Computed values

* tetragonal CaZnSbH in P4/nmm: r2SCAN+rVV10 magnetic moment 0.00 μB per formula unit
* hexagonal MoO₃ in P6₃/m: r2SCAN+U magnetic moment 0.00 μB per formula unit
* monoclinic NaCoN in P2₁/c: r²SCAN magnetic moment 0.00 μB per formula unit
* YFe5 in P6/mmm: PW91 magnetic moment 8.79 μB per formula unit
* monoclinic AsP₇ in Pm: HSE magnetic moment 0.00 μB per formula unit
* monoclinic Zr₅Mo in C2/m: r²SCAN magnetic moment 0.00 μB per formula unit
* tetragonal Ca₂CoRu₃Ge₄ in P4̄m2: r²SCAN magnetic moment 0.00 μB per formula unit
* monoclinic Cu₂Fe₄V₆O₁₇ in Cm: r²SCAN (remark: another spin order may be lower) magnetic moment 22.24 μB per formula unit